| formula | symmetry | theory | result |
|---|---|---|---|
| Sc2Ni | Fd-3m, #227 | r2SCAN | rms displacement along one axis at 298 K (Sc) 0.112 Å; rms displacement along one axis at 298 K (Ni) 0.149 Å |
| MoMn5 | F-43m, #216 | r2SCAN | states at the Fermi level per eV per atom of its element (Mo 4d) 0.72; states at the Fermi level per eV per atom of its element (Mn 3d) 0.65 |